Calculated properties

compound & space group & case & functional & remark & result \\
\hline
Cd2ZnTe3 & Cc & - & r²SCAN+rVV10 & - & energy above hull 4 meV/atom; cohesive energy 2.49 eV/atom; density 5.77 g/cm³; formation energy with spin-orbit coupling -0.510 eV/atom \\
CsRb$_{2}$Na$_{3}$I$_{6}$ & No. 12 & - & r²SCAN+rVV10 & - & energy above hull 32 meV/atom; cohesive energy 2.79 eV/atom; density 3.81 g/cm³; formation energy with spin-orbit coupling -1.560 eV/atom \\
TiVNi$_{6}$ & No. 187 & - & r2SCAN & - & mean Bader charge (Ti) 1.46 e; mean Bader charge (V) 1.17 e; mean Bader charge (Ni) -0.44 e \\
Li$_{2}$ScNpCl$_{8}$ & No. 10 & - & r²SCAN+rVV10 shifted to the HSE06 gap & - & calculated onset above band gap 0.24 eV; onset of direct absorption at 10 per μm 2.97 eV; direct absorption at 589 nm 0.00 per μm; efficiency of an ideal solar cell 0.5 μm thick by direct absorption 4.6 % \\
CaCu & No. 194 & - & r²SCAN+rVV10 & - & permittivity at 633 nm (ε1) -10; permittivity at 633 nm (ε2) 5.9 \\
Fm-3m TiN(100) on R-3m SrNiF6(11-20) & - & - & r²SCAN+rVV10 with HSE06 band edges & this method failed a lab check: a barrier's change between two metals on one substrate & electron barrier 0.491 eV; hole barrier 3.34 eV \\
Na3BaGe3 & P63/m & - & PBEsol with the coupling to phonons & - & Sommerfeld coefficient γ 7.24 mJ/(mol K²) \\
Cs$_{2}$AgBi & No. 63 & - & r²SCAN+rVV10 & - & electron mass (along c) 0.24 m_e; electron mass (along b) 0.25 m_e; electron mass (along a) 0.28 m_e \\
C17H19N & P-1 & - & r²SCAN + spin-orbit coupling & - & valence spin splitting 0.00 meV; valence spin splitting coefficient α 0.00 eV Å; conduction spin splitting 0.00 meV; conduction spin splitting coefficient α 0.00 eV Å \\
Ca$_{3}$C$_{3}$Se & No. 187 & - & r2SCAN & - & energy above hull 95 meV/atom; cohesive energy 5.29 eV/atom; density 2.94 g/cm³ \\
LaBi$_{3}$S$_{6}$ & No. 11 & - & HSE06 + spin-orbit coupling & - & undoped Seebeck coefficient (best conducting, 900 K) -219 μV/K; undoped Seebeck coefficient (second, 900 K) -250 μV/K; undoped Seebeck coefficient (third, 900 K) 204 μV/K \\
Hf2PdAl3 & P63/mmc & neutral Pd-on-Al antisite, 36-atom cell & vdW-DF2 & - & density of states within about 0.4 eV of the Fermi level 0.817 states/eV per atom \\